First-principles data

At the r²SCAN level, rhombohedral calcium scandium hafnium oxide CaSc2HfO6 (R3) shows an electron Frohlich coupling of 5.17, an electron polaron binding of 454 meV, a hole Frohlich coupling of 4.31, a hole polaron binding of 374 meV and a mean longitudinal polar phonon of 81 meV.